First-principles data

monoclinic trisilicon tetranitride (Si₃N₄) (C2/m, monoclinic) by r2SCAN meta-GGA → volume of the unit cell 1243 Å³, number of atoms in the cell 112
tetragonal Hf₃NPt (P4/nmm, tetragonal) by r2SCAN meta-GGA → volume of the unit cell (Z = 4) 329.0 Å³